Computed values

BaZr4(PO4)6 (R-3), interstitial Ba by r2SCAN with HSE06 band edges (remark: further charges may be stable) => ZPL energy for hole capture by the +1 charge state 5.51 eV, reorganization energy for hole capture by the q = +1 defect 0.58 eV, mean phonon energy ħω for hole capture at q = +1 101 meV, lower bound on the HR factor for hole capture at charge +1 5.7, ΔEb (classical, nonradiative hole capture, q = +1) 10.56 eV, emission maximum assuming radiative hole capture by a center of charge +1 4.94 eV
Nb3Sb2Te5 (Pm-3m), (211) surface by r2SCAN meta-GGA => specific surface energy 0.83 J m⁻²
In3O4P (P63, #173), indium monovacancy by r2SCAN with HSE06 band edges => acceptor ionization energy (1-/0) 0.02 eV, trap depth Ec − Et (1-/0) 1.17 eV
La4MgMn3O12 (P-1, #2) by r2SCAN+U => net magnetic moment μ 0.55 μB/atom
LiMg3Y4 (R-3m, #166) by r2SCAN meta-GGA (remark: the magnetic order is undecided) => site magnetic moment (max.) 0.12 Bohr magnetons, magnetisation μ0M 0.05 T, absolute DOS spin polarization at EF 1 %, ferromagnetic stabilization energy relative to the lowest competing magnetic order 1 meV per magnetic atom
K2Na(CO3)(HCO3)·2H2O (Pnma) by r2SCAN+rVV10 => band gap pressure coefficient 127 meV/GPa, calculated hydrostatic deformation potential of the gap (dE_g/dlnV) -3.12 eV, calculated aV (lowest direct gap) -3.13 eV, bulk modulus (K) 24.6 GPa
Al2Au4Pu3 (C2/m, #12) by r2SCAN meta-GGA => E_form -0.67 eV atom⁻¹
(101) Sc2Se4Sr surface (Pnma, #62), top layer Se, then ScSe, Se and Se, from the bulk band edges by HSE06 hybrid DFT => E_vac − E_CBM 4.51 eV
Cu4LiAl (C2/m), -1% uniaxial strain along [001] by HISS (remark: doubtful: it relaxed to a cell whose proportions differ from the given one's by over 8%) => calculated band gap 0.00 eV
AgGaO5S (C2/c, #15), constrained to the AgInSO5 lattice by DFT (PBEsol) (remark: doubtful) => mean high-frequency relative permittivity 3.727, long-wavelength index of refraction (isotropic average) 1.930
Al2MgO6Ti (R3, #146), titanium-on-aluminum antisite defect, 3a (0, 0, 0.21) by r2SCAN with HSE06 band edges => luminescence band width at 300 K for capture of a hole by the defect with charge 0 0.58 eV
AuGa3La2Pd4 (P-4m2, #115) by r2SCAN meta-GGA => (ρλ)_max (worst transport axis) 27.8 ×10⁻¹⁶ Ω m²
ordered AlP0.5As0.5 (R-3m, #166), constrained to the Ga2PAs lattice by GFN1-xTB (tight binding) => polycrystalline shear modulus in the Voigt-Reuss-Hill approximation 21.39 GPa, E_VRH 54.54 GPa, elastic constant C11 61.15 GPa, elastic constant C12 23.04 GPa, elastic constant C13 24.21 GPa, elastic constant C33 111.1 GPa
MgPdPt4 (P21/m) by r2SCAN meta-GGA => ⟨q_Bader⟩(Mg) 1.65 e, ⟨q_Bader⟩(Pd) -0.21 e, ⟨q_Bader⟩(Pt) -0.36 e
Li7O2I3 (I4/mmm) by vdW-DF3-opt1 => volume per atom 16.3 Å3/atom
PtSSe (P3m1, #156) by r2SCAN+rVV10 => net magnetic moment μ 0.00 μB/atom
BaP2Si (I-42d, #122) by r2SCAN+rVV10 => K/G 1.84, longitudinal sound velocity 5.18 km/s, vt 2.91 km/s, vm 3.23 km/s, θ_Debye 332 K, κ_min 0.73 W m⁻¹ K⁻¹
Br6Li2PbSn (R3, #146) by r2SCAN+rVV10 => conduction-band effective mass parallel to the ab plane 1.4 m_0, electron effective mass me* along the c direction 1.8 m_0
YMg7 (I4/mmm) by r2SCAN meta-GGA => CIELAB lightness 89, CIELAB a* 1, color parameter b* 0.00, C*ab 1
ClLaLiN (R3m, #160) by DFT (PBEsol) => me* 0.47 m_0
(110) Li4O5Ta surface (I4/m, #87), top layer Li, then O by r2SCAN meta-GGA => vertical relaxation of surface lithium (negative towards the centre of the slab) -0.04 Å
diaspore (AlHO2) (Pnma, #62), p-type carriers by r2SCAN + spin-orbit coupling => Seebeck coefficient at 300 K and a carrier concentration of 1e+18 cm⁻³ 645 μV K⁻¹, Seebeck coefficient at 300 K and a carrier concentration of 1e+19 cm⁻³ 447 μV K⁻¹, Seebeck coefficient at 300 K and a carrier concentration of 1e+20 cm⁻³ 253 μV K⁻¹, Seebeck coefficient at 300 K and a carrier concentration of 1e+21 cm⁻³ 94 μV K⁻¹
PbPt2Sn3 (Pn-3m, #224) by r2SCAN meta-GGA => volume per atom 23.4 Å3/atom
C6H6CaCl2N2O (Pc, #7) by r2SCAN+rVV10 and r2SCAN => electron Fröhlich coupling constant 4.85, electron polaron binding energy Ep 180 meV, dimensionless Fröhlich hole–phonon coupling constant 9.67, average LO phonon energy 35 meV
Ga3Ge2O14Pb3Sb (P321, #150) by r2SCAN meta-GGA => in-plane (ab) hole effective mass 2.1 m_0, effective hole mass along the crystallographic c axis 2.5 m_0
amorphous Si23Te77 by r2SCAN with HSE06's shift (remark: a learned potential made the glass) => refractive index n at λ = 1550 nm 3.307
selenospinel CuRh2Se4 by r2SCAN meta-GGA => average Bader volume of Cu 15.4 Å3, average Bader volume of Rh 15.2 Å3, average Bader volume of Se 22.7 Å3
Ca3Cr2O12Ti3 (Ia-3d, #230) by r2SCAN+U => average on-site IFC (Ca) 124 N/m, average on-site IFC (Cr) 335 N/m, average on-site IFC (Ti) 562 N/m, average on-site IFC (O) 218 N/m
NdS6Y3 (P21/m, #11) by r2SCAN meta-GGA => conduction-band effective mass along b 0.43 m_0, electron m* at 7° relative to the a–b plane normal 0.94 m_0, me* at 7° from a 1.6 m_0
Cu3Sn (P63/mmc), Ge substituting for Sn, 1 in 6 by r2SCAN+rVV10 => near-Fermi-level density of states (DOS, window half-width ≈ 0.4 eV) 0.267 states/eV per atom
MnS4V (P2/m, #10) by r2SCAN+rVV10 => elastic stiffness C11 141 GPa, elastic stiffness C12 33.5 GPa, elastic stiffness C13 23.5 GPa, elastic stiffness C22 145 GPa, elastic stiffness C23 20.7 GPa, elastic stiffness C33 33.8 GPa
As2CaRu2 (I4/mmm, #139) by r2SCAN with the coupling to phonons => Sommerfeld coefficient γ (r2SCAN, SOC-corrected where applicable) 4.04 mJ/(mol K²)